Crystal  Symmetry  System  Functional  Remark  Result
ZnBeSe2 (010)  Cm, #8  ZnBeSe2-terminated, with ZnBeSe2 beneath, from the bulk band edges  r²SCAN  -  surface EA 2.93 eV
Cs2KMg2Br7  I4/mmm, #139  -  r²SCAN+rVV10  -  distance between the nearest magnesium and bromine atoms 2.63 Å; distance between the nearest cesium and bromine atoms 3.60 Å; distance between the nearest potassium and bromine atoms 3.67 Å
ordered AlTe0.25Se0.25S0.5  R3m, #160  external pressure of 4 GPa  PET-OMAD-S+D3(BJ) (machine-learned potential)  -  frequency of the lowest Γ-point optical mode (negative values denote imaginary frequencies) 17.87 cm-1
C0.967Sn0.033  Fd-3m  random alloy  HSE06  -  theoretical band gap in the presence of spin-orbit coupling 3.58 eV
SmOBr  P4/nmm, #129  -  r²SCAN+rVV10  -  ab-plane hole mass 2.1 m_e; effective hole mass along the crystallographic c axis 1.6 m_e
largely disordered V3Y gate on a-Al2O3  -  -  r²SCAN  a learned potential made the glass  work function Φ of the detached electrode 3.027 eV; unrelaxed W_sep 4.962 J/m²
wurtzite InP  P6_3mc, #186  -1.6% biaxial strain parallel to (10-10)  Vashishta (force field)  -  strain energy 4.648 meV per atom; average of the two in-plane principal stresses (tension taken as positive) -1.727 GPa
Zr2Fe2Zn  Immm, #71  -  r²SCAN  -  average local spin moment of iron inside atom-centered spheres 2.04 μB
Y3Pd2  R-3, #148  -  r²SCAN  -  unscreened Drude plasma energy 1.91 eV; minimum unscreened ħω_p over polarizations 1.82 eV; plasmonic figure of merit −ε′/ε″ at 633 nm 0.33; solar energy absorption of an opaque layer 41 %; visible light transmittance of a 10 nm film 33 %; average interband ε₂ between 800 and 2500 nm 41
K4Cu3Cl10  I4/mmm, #139  -  r²SCAN  -  C11 53.1 GPa; C12 18.8 GPa; C13 25.9 GPa; C33 56.9 GPa; C44 11.5 GPa; C66 19.0 GPa
Cs2HgZnF6  Fm-3m  -  HSE06  -  theoretical band gap 3.76 eV
AsPO5  P2_12_12_1, #19  -  r²SCAN  -  static ε_r 7.9